Formula; Space group; Method; Unit cell volume [Å³]; Number of atoms in the cell
Cd6Rh2Pt; P-3m1; DFT (PBEsol); 156.7; 9
Pb3SeTe2; P-3m1; revTPSS; 194.0; 6